Computed values

- LiSrPdF6 (space group C2): r2SCAN shifted to the HSE06 gap calculated excess of the optical onset over the energy gap 0.05 eV, direct optical absorption onset E_onset at 10 μm⁻¹ 5.76 eV, direct absorption coefficient at 589 nm 0.00 per μm, ideal solar cell efficiency for a 0.5 μm thick absorber with direct absorption only 3.4 %
- Cs2Mg2BiSb (space group P4mm): r2SCAN+rVV10 shifted to the HSE06 gap calculated excess of the optical onset over the energy gap 0.50 eV, direct optical absorption onset E_onset at 10 μm⁻¹ 2.49 eV, direct absorption coefficient at 589 nm 4.5 per μm, ideal solar cell efficiency for a 0.5 μm thick absorber with direct absorption only 20.3 %
- CoAl2TeO8 (space group Cmmm): r2SCAN+U shifted to the HSE06 gap calculated excess of the optical onset over the energy gap 0.33 eV, direct optical absorption onset E_onset at 10 μm⁻¹ 2.39 eV, direct absorption coefficient at 589 nm 0.00 per μm, ideal solar cell efficiency for a 0.5 μm thick absorber with direct absorption only 13.1 %
- Na2RuO3 (space group C2/c): r2SCAN shifted to the HSE06 gap calculated excess of the optical onset over the energy gap 0.01 eV, direct optical absorption onset E_onset at 10 μm⁻¹ 2.15 eV, direct absorption coefficient at 589 nm 0.00 per μm, ideal solar cell efficiency for a 0.5 μm thick absorber with direct absorption only 19.6 %
- RbPt2Te3 (space group R-3m): r2SCAN+rVV10 shifted to the HSE06 gap calculated excess of the optical onset over the energy gap 0.03 eV, direct optical absorption onset E_onset at 10 μm⁻¹ 1.66 eV, direct absorption coefficient at 589 nm 31 per μm, ideal solar cell efficiency for a 0.5 μm thick absorber with direct absorption only 29.8 %
- Ni(SeO3)2 (space group P21/c): r2SCAN+U shifted to the HSE06 gap calculated excess of the optical onset over the energy gap 0.25 eV, direct optical absorption onset E_onset at 10 μm⁻¹ 2.74 eV, direct absorption coefficient at 589 nm 0.00 per μm, ideal solar cell efficiency for a 0.5 μm thick absorber with direct absorption only 10.0 %
- K6MnSe4 (space group P63mc): r2SCAN+rVV10 shifted to the HSE06 gap calculated excess of the optical onset over the energy gap 0.08 eV, direct optical absorption onset E_onset at 10 μm⁻¹ 3.85 eV, direct absorption coefficient at 589 nm 0.00 per μm, ideal solar cell efficiency for a 0.5 μm thick absorber with direct absorption only 9.5 %
- SrCa2SnH2 (space group Cmcm): r2SCAN shifted to the HSE06 gap calculated excess of the optical onset over the energy gap 0.74 eV, direct optical absorption onset E_onset at 10 μm⁻¹ 1.48 eV, direct absorption coefficient at 589 nm 55 per μm, ideal solar cell efficiency for a 0.5 μm thick absorber with direct absorption only 7.2 %